Computed values

rhombohedral VCl3 (vanadium(III) chloride) (R-3) / DFT (PBE) / ΔEf: -1.3 eV atom⁻¹; vs experiment: formation enthalpy = -1.453 eV/atom (BiI3 type, 298 K)
orthorhombic HfSi2GeS8 (Cmm2) / SCAN (remark: doubtful: it includes the strain energy of another functional's geometry) / ΔEf: -0.6 eV atom⁻¹
tetragonal MgMoRu2 (P4/mmm) / r2SCAN meta-GGA / ΔEf: -0.1 eV atom⁻¹
tetragonal Ba2Ag3Sn5 (P-4m2) / r2SCAN meta-GGA / ΔEf: -0.4 eV atom⁻¹
orthorhombic Mo3N4 (Pbcn) / r2SCAN meta-GGA / ΔEf: -0.5 eV atom⁻¹
rhombohedral PbSi3CGe3 (R3m) / MS-PBEl (remark: doubtful: it includes the strain energy of another functional's geometry) / ΔEf: 0.3 eV atom⁻¹
SnIrSe3 (P21/m) / r2SCAN+rVV10 / ΔEf: -0.4 eV atom⁻¹
CaLaPdCu (F-43m) / revTPSS / ΔEf: -0.3 eV atom⁻¹
tetragonal SbVO4 (I4_1/a) / TM / ΔEf: -1.9 eV atom⁻¹
Mg2Ge0.114Si0.886 (Fm-3m), statistically disordered mixed crystal / r2SCAN meta-GGA / ΔEf: -0.2 eV atom⁻¹
monoclinic BaPbHgO2I2 (Cm) / DFT-LDA (remark: doubtful: it includes the strain energy of another functional's geometry) / ΔEf: -1.6 eV atom⁻¹
LuSBr (Pmmn) / HSE06 hybrid DFT (remark: doubtful: it includes the strain energy of another functional's geometry) / ΔEf: -2.2 eV atom⁻¹